Simulation summary

CaMg$_{2}$As$_{2}$(0001)/Cu$_{2}$SiS$_{3}$(010) heterojunction by r2SCAN+rVV10 with HSE06 band edges -> valence band offset of CaMg$_{2}$As$_{2}$ with respect to Cu$_{2}$SiS$_{3}$ 0.47 eV, conduction band offset of CaMg$_{2}$As$_{2}$ with respect to Cu$_{2}$SiS$_{3}$ -0.19 eV
intermetallic Ca$_{3}$Bi$_{2}$ [#164] by r2SCAN+rVV10 -> elastic stiffness constant C$_{11}$ 58.8 GPa, elastic stiffness constant C$_{12}$ 27.4 GPa, elastic stiffness constant C$_{13}$ 27.9 GPa, elastic stiffness constant C$_{33}$ 25.1 GPa, elastic stiffness constant C$_{44}$ 24.8 GPa, elastic stiffness constant C$_{14}$ -3.9 GPa